First-principles data

formula, symmetry, case, theory, remark, result, measured
Hf4CoGe, P4/mcc, -, r2SCAN, -, PDOS(EF) of hafnium 5d orbitals per eV per atom of Hf 1.24; PDOS(EF) of cobalt 3d orbitals per eV per atom of Co 0.94; PDOS(EF) of germanium 4s orbitals per eV per atom of Ge 0.028; PDOS(EF) of germanium 4p orbitals per eV per atom of Ge 0.18, -
trigonal La2O3 (0001) grown on cubic CdTe (100), -, -, r²SCAN+rVV10, -, interface separation energy 0.447 J m-2; shortest film–substrate distance 2.27 Å; interface dipole -0.889 eV, -
LaCuSnSe2S, Cmcm, -, r2SCAN, -, average electron effective mass 0.92 m₀, -
Cu2In2SeS3, C2, "(110) surface plane, Cu-terminated, with S beneath and, on the other side, Se-terminated, with In beneath", r2SCAN, -, averaged surface energy E_surf 0.48 J m-2; azimuthally averaged mean surface stress (tensile > 0) 0.1 N/m, -
RbNdP4O12, P21/c, -, r2SCAN, 4f levels left out, ΔE_hull 0.0 meV per atom; ρ_calc 3.58 g/cm3, -
Sn2P2S6, R-3, -, GW (G0W0@r²SCAN), -, computed band-gap energy 2.4 eV, -
RuAl2, I4/mmm, -, r²SCAN + SOC, "The undoped crystal's own electrons and holes change the coefficient by 10 μV/K or more up to 10¹⁹ per cm³ at 300 K, up to 10²⁰ at 600 K and up to 10²⁰ at 900 K, and the second set's often at heavier doping and lower temperature too. Those values hang on the overlap, and on giving electrons and holes the same relaxation time. HSE06 gives these bands a gap of 0.45 eV", "σa/τ (undoped, 300 K) 5.5 ×10¹⁸ per Ω m s; σa/τ (undoped, 600 K) 12 ×10¹⁸ per Ω m s; σa/τ (undoped, 900 K) 21 ×10¹⁸ per Ω m s; intrinsic c-axis conductivity normalised by the relaxation time τ at room temperature 9.5 ×10¹⁸ per Ω m s; intrinsic c-axis conductivity normalised by the relaxation time τ at 600 K 21 ×10¹⁸ per Ω m s; intrinsic c-axis conductivity normalised by the relaxation time τ at 900 K 37 ×10¹⁸ per Ω m s", -
LaYSe3, Pnma, -, r²SCAN+rVV10 and r²SCAN, -, strongest IR peak position 162 cm⁻¹; integrated molar absorption coefficient of the strongest IR band 603 km/mol; IR intensity summed over all modes 1679 km/mol; wavenumber of the highest-lying longitudinal polar phonon 237 cm⁻¹, -
CaLaAgFeO6, Pc, -, r²SCAN+U, -, shear modulus 44.9 GPa; Young's modulus E 117 GPa; Poisson ratio 0.31; ρ_calc 5.69 g/cm3; modulus of hydrostatic compression 87.8 GPa; universal elastic anisotropy index 1.4, -
Y2O3, Pbcn, at 15 GPa, HSE06, -, computed minimum direct band gap 6.107 eV, "Y2O3 (cubic, Ia-3) at ambient pressure: band gap = 5.6 eV"
Ta3Fe8Pt, R3m, -, r2SCAN, -, PDOS(EF) of tantalum 5d orbitals per eV per atom of Ta 0.93; PDOS(EF) of iron 3d orbitals per eV per atom of Fe 0.61; PDOS(EF) of platinum 5d orbitals per eV per atom of Pt 0.42, -
MgIn2SnAs4, I-42m, Al(Mg), HSE06, -, (0/+1) CTL above the VBM 0.92 eV; (0/+1) CTL below the CBM 0.00 eV, -